Simulation summary

When HfTiGe2 in P2/m is calculated with DFT-PBEsol, the cell volume is 67.50 Å³ and the number of formula units Z is 1. We ran r2SCAN+D3(BJ)-ATM on V2GaN in R-3m and found that its conventional cell volume (hexagonal axes) is 139.4 Å³ and its number of atoms in the cell is 12. When Mg2CdZnSe4 in #115 is calculated with r2SCAN+D4, the conventional cell volume is 205.6 Å³ and the number of formula units Z is 1. We ran DFT-r2SCAN on CuAuSn in #139 and found that its volume of the unit cell (12 atoms) is 217.1 Å³. We ran SevenNet-l3i5+D3(BJ) (machine-learned potential) on In3GaAl4N8 in #1 and found that its volume of the conventional unit cell is 198.0 Å³ and its number of formula units Z is 1. We ran DFT-PBEsol on InSbS2 in #123 and found that its unit-cell volume (4 atoms) is 90.24 Å³. We ran MACE-MPA-0 (machine-learned potential) on NaAgSe in #139 and found that its cell volume V (Z = 8) is 778.6 Å³. We ran DFT-PBE on NbMoN in #156 and found that its unit cell volume (3 atoms) is 39.45 Å³. When KNaZn2P2 in #99 is calculated with DFT-HSE06, the unit cell volume (6 atoms) is 128.9 Å³. When rhombohedral barium titanium oxide is calculated with PBEsol+U (remark: doubtful: this method may have relaxed the cell to another structure than the given one), the unit cell volume (hexagonal axes, Z = 3) is 191.4 Å³. When CdI2-type hafnium(IV) sulfide is calculated with vdW-DF-C09, the volume of the conventional unit cell is 63.91 Å³ and the number of atoms in the cell is 3. We ran r2SCAN+rVV10 on Al2SSe2 in P-3m1 and found that its cell volume V (5 atoms) is 103.6 Å³. We ran PET-MAD-S 1.6 (machine-learned potential) on strontium zirconium oxide in #62 and found that its unit cell volume is 277.2 Å³ and its number of formula units Z is 4. We ran MACE-MPA-0 (machine-learned potential) on BaCa2PbO in #123 and found that its unit-cell volume is 137.1 Å³ and its number of atoms in the cell is 5. We ran DFT-r2SCAN on NaMoSi2O6 in #15 and found that its cell volume (40 atoms) is 457.6 Å³. When Ba3B2V3O12 in #189 is calculated with PBE+U, the unit cell volume (Z = 1) is 258.2 Å³.